{"formula": "orthorhombic CaIrInSn", "sg": "Cmc2_1, No. 36", "xc": "r2SCAN", "size of the In NMR quadrupolar coupling C_Q [MHz]": 208, "position of the highest-frequency peak in the indium NQR spectrum [MHz]": 34.7, "EFG V_zz (Sn) [×10²¹ V/m²]": 14.6, "η_Q(Sn)": 0.09}
{"formula": "orthorhombic SrAu10Bi", "sg": "Pmmm, No. 47", "xc": "r2SCAN", "free-carrier plasma frequency [eV]": 4.15, "root mean square (RMS) electron velocity on the Fermi surface [×10⁵ m/s]": 6.61, "product of resistivity and mean free path [×10⁻¹⁶ Ω m²]": 20.2, "ω_p,min [eV]": 3.52, "ω_p,max [eV]": 5.05, "ρ × λ (best axis) [×10⁻¹⁶ Ω m²]": 14.5}
{"formula": "tetragonal BaCuTe2Se4", "sg": "I-42m, No. 121", "xc": "r²SCAN+rVV10", "imaginary part of the interband dielectric function at 0.5 eV": 24, "imaginary part of the interband dielectric function at 0.75 eV": 30, "imaginary part of the interband dielectric function at 1 eV": 23, "imaginary part of the interband dielectric function at 1.25 eV": 13, "imaginary part of the interband dielectric function at 1.5 eV": 7.8, "imaginary part of the interband dielectric function at 2 eV": 5.8}
{"formula": "TlPuS2", "sg": "R-3m", "xc": "r²SCAN+rVV10", "electron occupation of the 6s subshell per thallium atom": 1.9, "thallium 6s band centre (filled states only, valence band top at zero) [eV]": -5.16, "electron occupation of the 6p subshell per thallium atom": 0.9, "electron occupation of the 6d subshell per plutonium atom": 2.0, "electron occupation of the 5f subshell per plutonium atom": 5.3, "plutonium 5f band centre (filled states only, valence band top at zero) [eV]": -1.01}